Simulation summary

Task: estimate the PBEsol result for Sn3PbO8 (Immm).
Answer: ρ 7.545 g cm⁻³, mean NN distance 2.078 angstrom, unit-cell edge length a 6.530 angstrom, lattice constant b 6.816 angstrom, unit-cell edge length c 6.837 angstrom and avg. distance from Pb to its 6 NNs 2.157 angstrom

Q: What does r2SCAN+rVV10 give for ICl3 (P-1)?
A: The ρ is 3.28 g cm⁻³, the energy relative to competing phases is -80 meV per atom and the cohesive energy per atom is 1.70 eV/atom.
As measured, ICl3 (P-1) has a density of 3117 kg/m³ (288 K).

Q: What does r2SCAN give for Y3Sc2Ga3O12 garnet?
A: The ρ is 5.18 g cm⁻³, the energy relative to competing phases is -23 meV per atom and the cohesive energy per atom is 6.41 eV/atom.
Measurements on Y3Sc2Ga3O12 (Ia-3d) find a density of 5.2 g/cm³ (garnet).

Task: estimate the r2SCAN result for Ca3Au (Pnma).
Answer: ρ 4.00 g cm⁻³, cohesive energy per atom 2.92 eV/atom and density of states at the Fermi energy 0.87 per eV per atom

Q: What does r2SCAN+rVV10 give for Mn3Cr2S6 (P-31m)?
A: The ρ is 4.12 g cm⁻³, the energy relative to competing phases is 81 meV per atom and the cohesive energy per atom is 4.33 eV/atom.

Task: estimate the PBE result for NbPt3 (I4/mmm).
Answer: ρ 17.67 g cm⁻³, energy relative to competing phases 15 meV per atom, cohesive energy per atom 6.56 eV/atom and density of states at the Fermi energy 0.54 per eV per atom

Q: What does r2SCAN+rVV10 give for BaBi4O6Br2 (I4/mmm)?
A: The ρ is 8.03 g cm⁻³, the energy relative to competing phases is 136 meV per atom, the cohesive energy per atom is 4.04 eV/atom and the density of states at the Fermi energy is 0.10 per eV per atom.

Q: What does r2SCAN give for BaSr3P2Br2 (Cm)?
A: The ρ is 3.87 g cm⁻³ and the cohesive energy per atom is 3.93 eV/atom.

Q: What does r2SCAN give for UPtB4 (Cmmm)?
A: The ρ is 12.36 g cm⁻³, the energy relative to competing phases is 143 meV per atom, the cohesive energy per atom is 6.38 eV/atom and the density of states at the Fermi energy is 0.46 per eV per atom.

Q: What does PBE give for NpOsPd (P3m1)?
A: The ρ is 16.13 g cm⁻³, the energy relative to competing phases is 111 meV per atom, the cohesive energy per atom is 5.87 eV/atom and the density of states at the Fermi energy is 2.20 per eV per atom.

Task: estimate the r2SCAN result for Cs3Al2F9 (R-3m).
Answer: ρ 4.57 g cm⁻³, energy relative to competing phases 111 meV per atom and cohesive energy per atom 4.69 eV/atom

Task: estimate the r2SCAN result for Li7TlBi2Te (I4mm).
Answer: ρ 5.50 g cm⁻³, energy relative to competing phases 41 meV per atom and cohesive energy per atom 2.49 eV/atom

Q: What does r2SCAN+rVV10 give for Cs4Rb2Br3Cl3 (I4/mmm)?
A: The ρ is 4.16 g cm⁻³, the energy relative to competing phases is 16 meV per atom and the cohesive energy per atom is 3.26 eV/atom.

Q: What does r2SCAN+rVV10 give for Cs2MgHgBr6 (Fm-3m)?
A: The ρ is 4.97 g cm⁻³, the energy relative to competing phases is 36 meV per atom and the cohesive energy per atom is 2.81 eV/atom.

Task: estimate the r2SCAN+rVV10 result for LiAuI4 (C2/c).
Answer: ρ 5.60 g cm⁻³, energy relative to competing phases 49 meV per atom and cohesive energy per atom 2.33 eV/atom

Task: estimate the r2SCAN+rVV10 result for β-CsSiH3.
Answer: ρ 2.67 g cm⁻³, energy relative to competing phases 59 meV per atom and cohesive energy per atom 2.74 eV/atom